Calculated properties

Formula, Space group, System, Method, Surface EA [eV]
La₃InO₆, "Cmc2₁, no. 36", "(010) surface, terminated by 2 O, with O and In beneath, from the bulk band edges", HSE06 hybrid DFT, 2.62
Mg2TaN3, C2/m, "(010) surface, 13.9 Å film", DFT (PBEsol), 4.35